First-principles data

Formula & Symmetry & Method & Remark & Result \\
\hline
AsFBr2 & Cm & r2SCAN+D3(BJ) & - & conventional cell volume (Z = 2) 229.2 Å³ \\
Ba2Zn3CdO6 & C2 & HISS+SOC & - & conventional cell volume 331.6 Å³; number of formula units Z 2; volume per atom 13.82 Å³ \\
L21 FeCo₂Si & - & vdW-DF2 & - & cell volume V 189.3 Å³; number of atoms in the cell 16 \\
lanthanum aluminum lutetium oxide (LaAl₂LuO₆) & P3m1 & PBEsol & - & volume of the conventional unit cell (Z = 1) 122.8 Å³ \\
scandium bismuth selenide (Sc₄BiSe₂) & Cmcm & r2SCAN & - & cell volume 636.2 Å³; number of formula units Z 4 \\
LaY₂In intermetallic & P4/mmm & r2SCAN & - & unit cell volume (4 atoms) 124.0 Å³ \\
manganese metal & Fm3̄m & PBEsol & - & volume of the unit cell 41.44 Å³; number of atoms in the cell 4; volume per atom 10.36 Å³ \\
ZrTi2Nb6 & C2/m & SOGGA11 & doubtful: it relaxed to a cell whose proportions differ from the given one's by over 8% & conventional cell volume (Z = 2) 330.5 Å³; volume per atom 18.36 Å³ \\